Formula; Space group; expt.; Theory; Result
NiRhPt2; #139; -; r²SCAN + spin-orbit coupling; "magnetic anisotropy constant 5.81 MJ/m³; magnetic anisotropy energy 1.0 meV per magnetic atom; magnetic anisotropy field 28 T; magnetic hardness parameter 5.10; bound on the energy product 56 kJ/m³; spin magnetisation 0.53 T"
Cu2MnSnTe3S; #8; -; r²SCAN + spin-orbit coupling; "magnetic anisotropy constant 0.076 MJ/m³; magnetic anisotropy energy 0.10 meV per magnetic atom"
Fe4Ir2GaSi; #115; -; r²SCAN + spin-orbit coupling; "magnetic anisotropy constant 1.31 MJ/m³; magnetic anisotropy energy 0.21 meV per magnetic atom; magnetic anisotropy field 2.6 T; magnetic hardness parameter 1.01; bound on the energy product 321 kJ/m³; spin magnetisation 1.27 T"
Ag3Mg2RuO6; #12; -; r²SCAN + spin-orbit coupling; "magnetic anisotropy constant 0.77 MJ/m³; magnetic anisotropy energy 0.67 meV per magnetic atom"
manganese gallate (MnGa2O4); #82; MnGa2O4 (spinel, Fd-3m): magnetic anisotropy constant = -0.0041 MJ/m³ (antiferromagnetic state, derived from spin-reorientation field); r²SCAN + spin-orbit coupling; "magnetic anisotropy constant 0.049 MJ/m³; magnetic anisotropy energy 0.029 meV per magnetic atom"
AgRuO3; #148; -; r²SCAN + spin-orbit coupling; "magnetic anisotropy constant 2.55 MJ/m³; magnetic anisotropy energy 1.0 meV per magnetic atom"
Ta3Fe2Ru; #123; -; r²SCAN + spin-orbit coupling; "magnetic anisotropy constant 4.40 MJ/m³; magnetic anisotropy energy 1.2 meV per magnetic atom; magnetic anisotropy field 33 T; magnetic hardness parameter 6.92; bound on the energy product 23 kJ/m³; spin magnetisation 0.34 T"
MnPd2Zn; #47; -; r²SCAN + spin-orbit coupling; "magnetic anisotropy constant 0.44 MJ/m³; magnetic anisotropy energy 0.16 meV per magnetic atom"
Ba3Mn2ZrO9; #194; -; r²SCAN + spin-orbit coupling; "magnetic anisotropy constant -0.13 MJ/m³; magnetic anisotropy energy -0.080 meV per magnetic atom"
Y3Co7Ni2; R-3m; -; r²SCAN + spin-orbit coupling; "magnetic anisotropy constant 1.99 MJ/m³; magnetic anisotropy energy 0.31 meV per magnetic atom; magnetic anisotropy field 7.5 T; magnetic hardness parameter 2.36; bound on the energy product 90 kJ/m³; spin magnetisation 0.67 T"
Fe3Co; #51; Fe3Co (phase not stated): saturation magnetisation = 2.504 T (298 K); r²SCAN + spin-orbit coupling; "magnetic anisotropy constant 0.27 MJ/m³; magnetic anisotropy energy 0.019 meV per magnetic atom; magnetic anisotropy field 0.27 T; magnetic hardness parameter 0.23; bound on the energy product 479 kJ/m³; spin magnetisation 2.49 T"
La12Co6Sb; Im-3; -; r²SCAN + spin-orbit coupling; "magnetic anisotropy constant 0.086 MJ/m³; magnetic anisotropy energy 0.047 meV per magnetic atom"